According to vdW-DF-C09, rhombohedral LiBrF6 (R-3) (remark: doubtful: it relaxed to a cell whose proportions differ from the given one's by over 8%) has a cell volume (hexagonal axes) of 321.2 Å³ and a number of atoms in the cell of 24.

At the rev-vdW-DF2 level, cubic ZnTe (zinc telluride) (F-43m) shows a cell volume (Z = 4) of 236.2 Å³.

According to r²SCAN, W2MoB2 (P4/mbm) has a cell volume (Z = 2) of 114.2 Å³ and a volume per atom of 11.42 Å³.

At the r²SCAN+rVV10 level, trigonal Ca2Ga2Se2S3 (P-3m1) shows a cell volume of 216.2 Å³ and a number of atoms in the cell of 9.